Computed values

When Eu3MgPt4 (space group P4/mmm) is calculated with HSE06 (remark: another spin order may be lower), the net moment is 21.03 μB/formula unit.

We ran PBEsol+SOC on TaCo2Al (space group Fm-3m, No. 225) (remark: doubtful: the smearing may have much effect on the result) and found that its net magnetic moment is 1.92 μB/formula unit.

We ran PBEsol on CaTi2Sn2 (space group P4/nmm, No. 129) (remark: doubtful; another spin order may be lower) and found that its magnetic moment per formula unit is 1.90 μB.

When ZrS (space group P4/nmm, No. 129) is calculated with r2SCAN, the net magnetic moment is 0.00 μB/formula unit.